{"formula": "MnFe2", "sg": "Cmcm", "xc": "DFT-LDA", "DOS within ~0.2 eV of EF [states/eV per atom]": 1.200}
{"formula": "silicon oxide phosphate (Si5O(PO4)6)", "sg": "R-3, rhombohedral", "case": "point defect Al_Si, Wyckoff position 6c at (0, 0, 0.43), growth conditions giving the defect its lowest formation energy", "xc": "r²SCAN with HSE06 band edges", "remark": "further charges may be stable", "defect formation energy at the valence band maximum (q = 0) [eV]": 1.75, "defect formation energy at the valence band maximum (q = -1) [eV]": 3.47}
{"formula": "SrPdIn2 intermetallic", "sg": "Cmcm, orthorhombic", "case": "(100)-oriented surface, outermost layer SrPdIn2, subsurface SrPdIn2", "xc": "r2SCAN meta-GGA", "Δz of surface Pd (positive away from the slab center) [Å]": -0.17, "Δz of surface Sr (positive away from the slab center) [Å]": -0.06, "Δz of surface In (positive away from the slab center) [Å]": 0.00}
{"formula": "VMn2Ni9", "sg": "P4/mmm", "xc": "r2SCAN meta-GGA", "shear modulus G [GPa]": 103, "Young's modulus E [GPa]": 263, "ν": 0.28, "ρ_calc [g/cm3]": 8.59, "B [GPa]": 201, "universal anisotropic index": 0.97}
{"formula": "Ti2InGa intermetallic", "sg": "P4/mmm, tetragonal", "xc": "r2SCAN meta-GGA", "mean Bader basin volume V_Bader of Ti [Å3]": 13.0, "mean Bader basin volume V_Bader of In [Å3]": 22.5, "mean Bader basin volume V_Bader of Ga [Å3]": 20.4}
{"formula": "LaPb3 (100)/hafnium oxide (001) (Pbca) interface", "xc": "r²SCAN+rVV10 with HSE06 band edges", "remark": "this method failed a lab check: a barrier's change between two metals on one substrate", "φBn [eV]": 1.20, "φBp [eV]": 4.81}
{"formula": "tin zinc sulfide (SnZnS2)", "sg": "P-3m1, trigonal", "xc": "r2SCAN meta-GGA", "remark": "doubtful", "calculated energy band gap [eV]": 0.00}
{"formula": "Se-doped type-B NiSi2/Si(111) interface (Se on Si site)", "case": "1.95×10¹⁴/cm²", "xc": "r2SCAN meta-GGA", "remark": "an idealized interface; this method failed its lab check", "energy difference ΔE for Si-site substitution in bulk-like Si, measured from the main interface site [eV]": 1.01, "energy for Si-site substitution in the sixth atomic plane of Si with respect to the main interfacial site [eV]": 0.93, "E_rel (substitutional, Si atomic layer 3, main interface site = 0) [eV]": 0.61, "energy difference ΔE (substitutional site in the 2nd Si atomic plane minus main interfacial site) [eV]": 0.58, "energy change on moving the impurity from the main interface site to a substitutional site in the first silicon atomic layer [eV]": 0.39, "site energy w.r.t. the main interface site (substituting for Si, 1st NiSi2 atomic layer) [eV]": 0.00}
{"formula": "monolayer phosphorene contacted by Nb2CS2", "xc": "r²SCAN+rVV10", "Wad (unrelaxed) [J/m2]": 0.339, "vertical separation dz at the interface [Å]": 3.30, "WF of the contact [eV]": 5.78, "vacuum level shift on adding the 2D layer [eV]": -0.537}
{"formula": "hafnium trisulfide (HfS3)", "sg": "P2_1/m, monoclinic", "case": "n-type conduction", "xc": "HSE06 + SOC", "peak relaxation-time-normalized power factor at 300 K [×10¹⁰ W/(m K² s)]": 8.2, "peak relaxation-time-normalized power factor at 600 K [×10¹⁰ W/(m K² s)]": 16, "peak relaxation-time-normalized power factor at 900 K [×10¹⁰ W/(m K² s)]": 32}
{"formula": "A15 V3Ge", "sg": "Pm-3n", "xc": "HSE06 hybrid DFT", "heat of formation [eV/atom]": -0.45, "experiment": "formation enthalpy = -141.2 kJ/mol, or -0.3659 eV/atom (cubic, 298 K)"}
{"formula": "Ba2RhPtBi4", "sg": "Amm2", "xc": "r²SCAN+rVV10", "Drude plasma energy ħΩ_p [eV]": 3.14, "rms electron group velocity at EF [×10⁵ m/s]": 5.12, "interconnect figure of merit ρλ [×10⁻¹⁶ Ω m²]": 28.2, "lowest Drude plasma frequency [eV]": 2.04, "plasma frequency along the direction where it is highest [eV]": 4.07, "electrical resistivity times electron mean free path (ρ·λ) for transport along the best axis [×10⁻¹⁶ Ω m²]": 19.0}
{"formula": "Sr3Ni4Cu4 intermetallic", "sg": "I-43m, cubic", "xc": "r2SCAN meta-GGA", "imaginary part of the interband dielectric function at 3 eV": 8.4, "imaginary part of the interband dielectric function at 5 eV": 4.7}
{"formula": "CsYO2", "sg": "P63/mmc", "xc": "r²SCAN0", "calculated minimum direct energy gap [eV]": 5.56, "ρ_calc [g/cm3]": 5.78, "decomposition energy (negative if stable) [meV atom⁻¹]": -47}
{"formula": "hafnium silicide (Hf3Si2)", "sg": "P4/mbm, tetragonal", "xc": "HSE03", "DOS within ~0.4 eV of EF [states/eV per atom]": 0.557}
{"formula": "Ag3Au4Al2 intermetallic", "sg": "C2/m, monoclinic", "xc": "r2SCAN meta-GGA", "CIE L*": 87, "CIE 1976 a* coordinate": 1, "b* coordinate in CIELAB colour space": 5, "chroma C*": 5}
{"formula": "wurtzite beryllium oxide", "xc": "r2SCAN meta-GGA", "softest optical mode frequency at q = 0 (negative if unstable) [cm-1]": 340.1, "one-third of the trace of the high-frequency dielectric tensor": 2.948, "n_avg (long-wavelength limit, mean over directions)": 1.717, "linear birefringence (e-ray index minus o-ray index)": 0.016, "experiment": "electronic permittivity = 2.95 (square of refractive index), refractive index = 1.73, size of the birefringence = 0.014 (single crystal)"}
{"formula": "CsBa2LaNi8P8", "sg": "P4/nmm, tetragonal", "xc": "r2SCAN meta-GGA", "B0 [GPa]": 73}
{"formula": "TiPd4Al5 intermetallic", "sg": "P4/mmm, tetragonal", "case": "temperature: 600 K", "xc": "r2SCAN meta-GGA", "remark": "metallic, and in good metals electrons carry most of the heat; the lattice part leaves out scattering by electrons, so may be too high", "a-axis lattice thermal conductivity [W/m-K]": 2.0, "lattice thermal conductivity along the b axis [W/m-K]": 2.0, "c-axis lattice thermal conductivity [W/m-K]": 1.3}
{"formula": "C24H20N2O6", "sg": "P-1, triclinic", "xc": "r²SCAN+rVV10", "V/N [Å³/atom]": 9.1}
{"formula": "aluminum vanadium oxide (AlVO3)", "sg": "P-1, triclinic", "xc": "r²SCAN+U", "phonon contribution to the Helmholtz free energy (T = 50 K) [meV atom⁻¹]": 81, "phonon contribution to the Helmholtz free energy (T = 100 K) [meV atom⁻¹]": 81, "phonon contribution to the Helmholtz free energy (T = 200 K) [meV atom⁻¹]": 76, "phonon contribution to the Helmholtz free energy (T = 298 K) [meV atom⁻¹]": 66, "phonon contribution to the Helmholtz free energy (T = 600 K) [meV atom⁻¹]": 1, "phonon contribution to the Helmholtz free energy (T = 1000 K) [meV atom⁻¹]": -138}
{"formula": "In6AsSb5", "sg": "Pmmm, orthorhombic", "xc": "HSE06 hybrid DFT", "DOS within ~0.4 eV of EF [states/eV per atom]": 0.407}
{"formula": "Sc2RuGeSi", "sg": "C2/m", "xc": "r2SCAN meta-GGA", "B0 [GPa]": 124}
{"formula": "indium niobate (InNbO4)", "sg": "Cmcm, orthorhombic", "xc": "r²SCAN+D3(BJ)", "heat of formation [eV/atom]": -2.38}